{"compound": "MgO (100) [Fm-3m]/HfPdSn (110) [F-43m] interface, coincidence cell 3", "method": "r2SCAN+rVV10", "ideal work of separation [J m⁻²]": 0.923, "minimum interfacial distance [Å]": 2.06, "interface dipole potential [eV]": -1.93}
{"compound": "WMoC2", "space_group": "Pmm2", "method": "MACE-MPA-0 (machine-learned potential)", "lowest zone-center optical phonon frequency (negative if imaginary) [cm^-1]": 148.8}
{"compound": "Sr2CuIn3", "space_group": "Cm", "method": "HISS", "calculated electronic band gap [eV]": 0.00}
{"compound": "La3Ir2Si4 (lanthanum iridium silicide)", "space_group": "No. 12", "system": "193Ir Mössbauer resonance", "method": "r²SCAN", "isomer shift (IS) at the Ir site relative to Ir metal [mm/s]": 0.33}
{"compound": "Tl3Mg2PaS6 (thallium magnesium protactinium sulfide)", "space_group": "No. 12", "method": "r²SCAN", "energy separation between the two highest valence bands [eV]": 0.52}
{"compound": "LuScNb2O8 (lutetium scandium niobium oxide)", "space_group": "No. 8", "method": "r²SCAN", "remark": "doubtful", "directionally averaged hole effective mass (harmonic mean) [m0]": 4.257}
{"compound": "LaSbOSe2", "space_group": "P4/nmm", "system": "121Sb Mössbauer spectrum", "method": "r2SCAN+rVV10", "Sb IS vs. InSb [mm/s]": -5.65, "quadrupolar coupling constant at the Sb nucleus [mm/s]": 7.32, "electric field gradient Vzz at Sb [×10²¹ V/m²]": -16.7, "EFG asymmetry parameter η at the Sb site": 0.00}
{"compound": "La4Rh2I (lanthanum rhodium iodide)", "space_group": "No. 166", "method": "r2SCAN+rVV10", "average net Bader charge per La atom [e]": 1.14, "average net Bader charge per Rh atom [e]": -1.88, "average net Bader charge per I atom [e]": -0.82}